Simulation summary

formula, symmetry, theory, magnetic moment on the copper atom [Bohr magnetons], magnetic moment on the manganese atom [Bohr magnetons]
Ba2CaCuMn2F14, "C2/c, no. 15", r2SCAN+U, -0.79, 3.25